Computed values

Hf3Ti2Al3 (No. 193)
functional: r2SCAN meta-GGA
unit cell volume (Z = 2): 298.9 Å³
volume per atom: 18.68 Å³

Lu2ScAlO6 (No. 146)
functional: DFT (PBEsol)
volume of the conventional unit cell (hexagonal axes, 30 atoms): 349.9 Å³

Mo3SSe5 (No. 8)
functional: r²SCAN+D3(BJ)
unit-cell volume: 361.2 Å³
number of atoms in the cell: 18

Nb2MoO6 (No. 5)
functional: r²SCAN+rVV10
unit-cell volume: 612.4 Å³
number of formula units Z: 6

TaPd2Ga (No. 123)
functional: r2SCAN meta-GGA
volume of the conventional unit cell (4 atoms): 60.82 Å³

Hf2ZrTa3Ti6 (No. 65)
functional: r2SCAN meta-GGA
cell volume: 451.5 Å³
number of atoms in the cell: 24
volume per atom: 18.81 Å³

TaZr2TiN2 (Amm2)
functional: WC
volume of the conventional unit cell (12 atoms): 170.0 Å³

Ca4SnN4 (No. 2)
functional: r²SCAN+rVV10
unit-cell volume: 296.3 Å³
number of formula units Z: 2
volume per atom: 16.46 Å³

MgZrZn4 (F-43m)
functional: r2SCAN meta-GGA
unit cell volume: 390.5 Å³
number of atoms in the cell: 24

SrMgAu2Si2 (No. 164)
functional: optPBE-vdW
cell volume V (Z = 1): 125.1 Å³
volume per atom: 20.85 Å³

LaYAl2 (Fm-3m)
functional: DFT (PBEsol)
volume of the conventional unit cell: 391.7 Å³
number of formula units Z: 4
volume per atom: 24.48 Å³

Sm2O3 (No. 12)
functional: DFT (PBE)
cell volume V: 457.8 Å³
number of formula units Z: 6